DFT results

- CaGaH5 in F-43m, cubic: DFT (LDA) conventional cell volume (28 atoms) 247.4 Å³
- VFeSb in P-3m1, trigonal: DFT (PBE) unit cell volume 92.28 Å³, number of formula units Z 2
- CrMn2Pt in Fm-3m, cubic: MS-PBEl (remark: doubtful) unit-cell volume (16 atoms) 230.8 Å³, volume per atom 14.43 Å³
- KB2NbO6 in R-3, rhombohedral: r²SCAN+D3(BJ)-ATM unit-cell volume (hexagonal axes) 370.2 Å³, number of atoms in the cell 30, volume per atom 12.34 Å³